Calculated properties

CsRbNpF6 [P-31c, No. 163] / r²SCAN / energy above hull: 48 meV/atom / cohesive energy: 4.81 eV/atom / density: 4.22 g/cm³ / formation energy with spin-orbit coupling: -3.577 eV/atom
Cs2CaZnAs2 [Ibam, No. 72] / r2SCAN+rVV10 / energy above hull: 31 meV/atom / cohesive energy: 2.73 eV/atom / density: 4.56 g/cm³
Ba2ScGaS5 [Cmc21, No. 36] / r2SCAN+rVV10 / energy above hull: 17 meV/atom / cohesive energy: 5.02 eV/atom / density: 4.08 g/cm³
RbNp2Cl6 [P-1, No. 2] / r2SCAN+rVV10 / energy above hull: 90 meV/atom / cohesive energy: 4.38 eV/atom / density: 4.64 g/cm³ / formation energy with spin-orbit coupling: -2.255 eV/atom
C14H8Mn2MoN12 [P-1, No. 2] / r2SCAN+rVV10 / energy above hull: 297 meV/atom / cohesive energy: 5.27 eV/atom / density: 1.91 g/cm³
KTlTiO3 [C2/c, No. 15] / r²SCAN / energy above hull: 57 meV/atom / cohesive energy: 5.00 eV/atom / density: 5.42 g/cm³ / formation energy with spin-orbit coupling: -2.282 eV/atom
cesium tetrafluoroberyllate [P21/c, No. 14] / r²SCAN / energy above hull: 23 meV/atom / cohesive energy: 4.53 eV/atom / density: 4.08 g/cm³
Y6BiO12 [R-3, No. 148] / r²SCAN / energy above hull: 15 meV/atom / cohesive energy: 6.46 eV/atom / density: 5.86 g/cm³ / formation energy with spin-orbit coupling: -3.224 eV/atom
Bi2CuNbO6 [P21/c, No. 14] / r²SCAN / energy above hull: 98 meV/atom / cohesive energy: 4.88 eV/atom / density: 7.99 g/cm³ / formation energy with spin-orbit coupling: -1.598 eV/atom
Na3CeSb2Te6 [C2/m] / r2SCAN+rVV10 / energy above hull: 8 meV/atom / cohesive energy: 3.23 eV/atom / density: 5.27 g/cm³ / formation energy with spin-orbit coupling: -0.855 eV/atom
TlAgPu2Cl8 [P2/m] / r2SCAN+rVV10 / energy above hull: 98 meV/atom / cohesive energy: 3.86 eV/atom / density: 5.06 g/cm³ / formation energy with spin-orbit coupling: -1.871 eV/atom
Bi5Zr2O12 [C2/m, No. 12] / r²SCAN / energy above hull: 95 meV/atom / cohesive energy: 4.93 eV/atom / density: 8.06 g/cm³ / formation energy with spin-orbit coupling: -1.814 eV/atom
Li4Y3InS8 [R-3m, No. 166] / r²SCAN / energy above hull: 28 meV/atom / cohesive energy: 4.64 eV/atom / density: 3.45 g/cm³
C2H8CoMoN2O4 [P21/c, No. 14] / r2SCAN+rVV10 / energy above hull: 78 meV/atom / cohesive energy: 4.46 eV/atom / density: 2.82 g/cm³
Rb3SbSe3 [P213] / r2SCAN+rVV10 / energy above hull: 0.0 meV/atom / cohesive energy: 3.04 eV/atom / density: 3.97 g/cm³ / formation energy with spin-orbit coupling: -1.126 eV/atom
AgPdF6 [Cc, No. 9] / r²SCAN / energy above hull: 0.0 meV/atom / cohesive energy: 2.94 eV/atom / density: 5.19 g/cm³
HgZn2S3 [Fdd2, No. 43] / r²SCAN / energy above hull: 21 meV/atom / cohesive energy: 2.76 eV/atom / density: 5.51 g/cm³ / formation energy with spin-orbit coupling: -0.720 eV/atom
Ba2PuO5 [C2/c, No. 15] / r²SCAN / energy above hull: 0.0 meV/atom / cohesive energy: 5.73 eV/atom / density: 6.92 g/cm³ / formation energy with spin-orbit coupling: -3.102 eV/atom
Sc2NiPdBi2 [Pm, No. 6] / r²SCAN / energy above hull: 9 meV/atom / cohesive energy: 4.36 eV/atom / density: 8.75 g/cm³ / formation energy with spin-orbit coupling: -0.754 eV/atom
Pu2Cl5 [C2/c] / r2SCAN+rVV10 / energy above hull: 0.0 meV/atom / cohesive energy: 4.50 eV/atom / density: 6.26 g/cm³ / formation energy with spin-orbit coupling: -2.440 eV/atom
FrSb2Te4 [P-1, No. 2] / r2SCAN+rVV10 / energy above hull: 0.0 meV/atom / density: 6.16 g/cm³ / formation energy with spin-orbit coupling: -0.405 eV/atom
YbMgNi4 [F-43m, No. 216] / r²SCAN / energy above hull: 0.0 meV/atom / cohesive energy: 3.99 eV/atom / density: 8.71 g/cm³ / formation energy with spin-orbit coupling: -0.287 eV/atom
TlIn(CO3)2 [C2/c, No. 15] / r²SCAN / energy above hull: 0.0 meV/atom / cohesive energy: 5.17 eV/atom / density: 5.46 g/cm³ / formation energy with spin-orbit coupling: -1.474 eV/atom
K2HgTiO4 [C2] / r²SCAN / energy above hull: 54 meV/atom / cohesive energy: 4.31 eV/atom / density: 4.73 g/cm³ / formation energy with spin-orbit coupling: -2.041 eV/atom
LiWF6 [P-1, No. 2] / r2SCAN+U / energy above hull: 0.0 meV/atom / density: 4.92 g/cm³
AgCu5Cl12 [P-1, No. 2] / r2SCAN+U+rVV10 / energy above hull: 19 meV/atom / density: 3.69 g/cm³
Cs3Ba2PuO6 [C2/m, No. 12] / r²SCAN / energy above hull: 0.0 meV/atom / cohesive energy: 4.67 eV/atom / density: 6.46 g/cm³ / formation energy with spin-orbit coupling: -2.500 eV/atom
Mg3MnBr8 [R-3m, No. 166] / r2SCAN+U+rVV10 / energy above hull: 1 meV/atom / density: 3.98 g/cm³
Tl2O [R-3m] / r2SCAN+rVV10 / energy above hull: 0.0 meV/atom / cohesive energy: 3.20 eV/atom / density: 10.4 g/cm³ / formation energy with spin-orbit coupling: -0.602 eV/atom [experiment: cohesive energy = 2.69 eV per atom (heats of formation), density = 10.36 g/cm³ (rhombohedral), formation enthalpy = -41.9 kcal/mol (298 K)]
ScNbIr2Bi2 [Pmn21, No. 31] / r²SCAN / energy above hull: 24 meV/atom / cohesive energy: 5.47 eV/atom / density: 12.06 g/cm³ / formation energy with spin-orbit coupling: -0.522 eV/atom
zinc hexafluorostannate [Fm-3m, No. 225] / r²SCAN / energy above hull: 22 meV/atom / cohesive energy: 3.92 eV/atom / density: 3.94 g/cm³ / formation energy with spin-orbit coupling: -2.663 eV/atom
Ba2Ta2O7 [C2/m, No. 12] / r²SCAN / energy above hull: 145 meV/atom / cohesive energy: 6.79 eV/atom / density: 5.52 g/cm³ / formation energy with spin-orbit coupling: -3.160 eV/atom